First-principles data

When A15 V3Si [Pm-3n] is calculated with DFT (r2SCAN), the optical absorption per unit volume of a small spherical particle in water between 400 and 700 nm is 10 μm²/μm³ and the optical absorption per unit volume of a small spherical particle in water between 700 and 1350 nm is 3.6 μm²/μm³.
We ran r2SCAN with HSE06 band edges on an iridium vacancy defect (Vac_{Ir}) in monoclinic IrSiS [P21/c] and found that its unpaired-electron count n_unp at a net charge of +1 is 0.00, its unpaired-electron count n_unp at a net charge of 0 is 1 and its unpaired-electron count n_unp at a net charge of -1 is 0.00.